rocksalt lanthanum phosphide in #225 was studied in r2SCAN with spin–orbit coupling (remark: The undoped crystal's own electrons and holes change the coefficient by 10 μV/K or more up to 10¹⁹ per cm³ at 300 K, up to 10²⁰ at 600 K and up to 10²⁰ at 900 K, and the second set's often at heavier doping and lower temperature too. Those values, of which some even have their sign reversed, hang on the gap, and on giving electrons and holes the same relaxation time. r2SCAN usually makes a gap too narrow. HSE06 gives these bands a gap of 0.07 eV), where its undoped electrical conductivity over relaxation time at 300 K equals 0.97 ×10¹⁸ per Ω m s, its undoped electrical conductivity over relaxation time at 600 K equals 4.3 ×10¹⁸ per Ω m s and its undoped electrical conductivity over relaxation time at 900 K equals 9.7 ×10¹⁸ per Ω m s.
TlCuZrS3 in #63 was studied in r2SCAN with spin–orbit coupling (remark: The undoped crystal's own electrons and holes change the coefficient by 10 μV/K or more up to 10¹⁹ per cm³ at 900 K, and the second set's often at heavier doping and lower temperature too. Those values hang on the gap, and on giving electrons and holes the same relaxation time. r2SCAN usually makes a gap too narrow), where its undoped conductivity σ along lattice vector a divided by scattering time τ at 600 K equals 0.0047 ×10¹⁸ per Ω m s, its undoped conductivity σ along lattice vector a divided by scattering time τ at 900 K equals 0.14 ×10¹⁸ per Ω m s, its σ_b/τ (undoped, 600 K) equals 0.00011 ×10¹⁸ per Ω m s, its σ_b/τ (undoped, 900 K) equals 0.0037 ×10¹⁸ per Ω m s, its undoped conductivity σ along lattice vector c divided by scattering time τ at 600 K equals 0.0011 ×10¹⁸ per Ω m s and its undoped conductivity σ along lattice vector c divided by scattering time τ at 900 K equals 0.031 ×10¹⁸ per Ω m s.